Simulation summary

- triclinic B₅C₃₆N₅ (#1): DFT-r2SCAN net magnetic moment μ 0.00 μB/atom
- trigonal CsMnRuO₆ (#162): DFT-r2SCAN (remark: doubtful) net magnetic moment μ 0.23 μB/atom
- triclinic Cu₁₆Si₇As₂Se₂₃ (#1): r2SCANh net magnetic moment μ 0.00 μB/atom
- monoclinic Co₂Pt (#12), spins up-up-down-down: DFT-PBEsol net magnetic moment μ 0.00 μB/atom
- monoclinic Zr₈N₇ (#12): DFT-r2SCAN net magnetic moment μ 0.00 μB/atom
- orthorhombic Pd₃Sn₂As (#36): DFT-r2SCAN net magnetic moment μ 0.00 μB/atom
- Sr4PbTi3O12 (P21): DFT-PBEsol net magnetic moment μ 0.00 μB/atom
- triclinic K₂Cu(SeO₄)₂ (#2): r2SCAN+U net magnetic moment μ 0.08 μB/atom
- tetragonal MgAgHg (#107): DFT-r2SCAN net magnetic moment μ 0.00 μB/atom
- rhombohedral NiCO₃ (#167), +2% uniaxial strain along [1-100], other dimensions held: DFT-PBEsol (remark: not the ground state) net magnetic moment μ 0.40 μB/atom
- dry ice (CO₂): r2SCAN+rVV10 net magnetic moment μ 0.00 μB/atom
- monoclinic Fe₇Co₁₂Si₅ (#12): DFT-r2SCAN net magnetic moment μ 1.65 μB/atom